First-principles data

crystal & space group & theory & distance to the next valence band [eV] \\
\hline
trigonal zinc hexafluorogermanate (ZnGeF$_{6}$) & P-31c & r2SCAN meta-GGA & 0.00 \\
rhombohedral ordered Rb$_{2}$Se$_{0.5}$S$_{0.5}$ & R-3m & r²SCAN+rVV10 & 0.00 \\
cubic TiCoBi & F-43m & r2SCAN meta-GGA & 0.00 \\
orthorhombic barium peroxide (BaO$_{2}$) & Pnma & r2SCAN meta-GGA & 0.00 \\
tetragonal thallium metaborate (TlBO$_{2}$) & P4$_{1}$ & r2SCAN meta-GGA & 0.00 \\
tetragonal HgZnGeS$_{4}$ & I-4 & r2SCAN meta-GGA & 0.00 \\
monoclinic Na$_{2}$Tl$_{2}$P$_{2}$S$_{6}$ & C2/m & r²SCAN+rVV10 & 0.15 \\
monoclinic Rb$_{4}$Mo$_{5}$O$_{15}$(SeO$_{3}$)$_{2}$·2H$_{2}$O & C2 & r2SCAN meta-GGA & 0.01 \\
triclinic C$_{11}$H$_{9}$Cl$_{2}$N$_{3}$O & P-1 & r²SCAN+rVV10 & 0.00 \\
tetragonal LiYOTe & P4/nmm & r2SCAN meta-GGA & 0.05 \\
tetragonal Sr$_{4}$PbCl$_{10}$ & I4/m & r²SCAN+rVV10 & 0.07 \\
monazite-type bismuth phosphate & P2$_{1}$/c & r2SCAN meta-GGA & 0.11 \\
K2Ag2GeSe4 & Fddd & r²SCAN+rVV10 & 0.14 \\
triclinic C$_{12}$H$_{26}$N$_{8}$O$_{10}$Pt & P-1 & r²SCAN+rVV10 & 0.00 \\
monoclinic RbRaVS$_{4}$ & P2$_{1}$/m & r²SCAN+rVV10 & 0.04 \\
K6PbF8 & R-3 & r2SCAN meta-GGA & 0.95 \\
trigonal CsCuAl$_{2}$Br$_{8}$ & P-3 & r²SCAN+rVV10 & 0.00 \\
CdInF5 & C2/c & r2SCAN meta-GGA & 0.19 \\
trigonal rubidium aluminum tungstate (RbAlW$_{2}$O$_{8}$) & P-3m1 & r2SCAN meta-GGA & 0.02 \\
cubic Fr$_{2}$LiAcBr$_{6}$ & Fm-3m & r²SCAN+rVV10 & 0.00 \\
Er$_{3}$Ga$_{5}$O$_{12}$ garnet & - & r2SCAN meta-GGA & 0.00 \\
MgIn2S4 & P4122 & r2SCAN meta-GGA & 0.00 \\
CaNiO3 & P63/mmc & r²SCAN+U & 0.23 \\
Li2C2O4 & P21/c & r2SCAN meta-GGA & 0.00 \\
triclinic ZnGaAlTeSe$_{3}$ & P1 & r²SCAN+rVV10 & 0.17 \\
monoclinic Rb$_{3}$BrClF & P2$_{1}$/m & r²SCAN+rVV10 & 0.00 \\
Au3VSe4 & P-43m & r²SCAN+rVV10 & 0.00 \\
orthorhombic Cs$_{2}$PbTa$_{2}$O$_{7}$ & Imm2 & r2SCAN meta-GGA & 0.01 \\
monoclinic C$_{6}$H$_{7}$IO$_{3}$ & P2$_{1}$ & r²SCAN+rVV10 & 0.15 \\
monoclinic yttrium dititanate (Y$_{2}$Ti$_{2}$O$_{7}$) & C2/m & r2SCAN meta-GGA & 0.18 \\
Na2BaSnTe4 & I-42m & r²SCAN+rVV10 & 0.47 \\
rhombohedral SnP$_{2}$Se$_{3}$S$_{3}$ & R3 & r²SCAN+rVV10 & 0.41 \\